When monoclinic MoTa2 in C2/m is calculated with EAM (force field), the unit-cell volume (Z = 4) is 206.0 Å³.

When TiCuNiAl in F-43m is calculated with MACE-MPA-0 (machine-learned potential), the unit-cell volume (16 atoms) is 211.4 Å³ and the volume per atom is 13.21 Å³.

When LiAg7O4 in C2/m is calculated with SevenNet-l3i5+D3(BJ) (machine-learned potential) (remark: doubtful: it relaxed to a cell whose proportions differ from the given one's by over 8%), the unit-cell volume (Z = 2) is 412.6 Å³.

We ran HSE06 hybrid DFT on rhombohedral AlIn3ScN5 in R3m and found that its unit-cell volume (hexagonal axes) is 426.9 Å³ and its number of atoms in the cell is 30.

We ran r2SCAN meta-GGA on rhombohedral GaAlZnCoSc4 in R3m and found that its unit-cell volume (hexagonal axes, 24 atoms) is 437.1 Å³.

We ran r2SCAN meta-GGA on Li2CuNpS4 in P2/m and found that its unit-cell volume is 147.2 Å³, its number of atoms in the cell is 8 and its volume per atom is 18.40 Å³.

We ran PET-OMat-S (machine-learned potential) on L12 Ni3Ge in Pm-3m and found that its unit-cell volume (4 atoms) is 45.44 Å³.

When tetragonal AuSrTeF in P4/nmm is calculated with mBEEF, the unit-cell volume is 179.4 Å³, the number of formula units Z is 2 and the volume per atom is 22.42 Å³.